DFT results

When Co8Ga (I4/mmm) is calculated with r2SCAN meta-GGA, the unit cell volume is 199.8 Å³ and the number of atoms in the cell is 18. When Ce2Pt2CdPb (Cm) is calculated with MACE-MPA-0 (machine-learned potential), the volume of the unit cell (12 atoms) is 296.9 Å³ and the volume per atom is 24.74 Å³.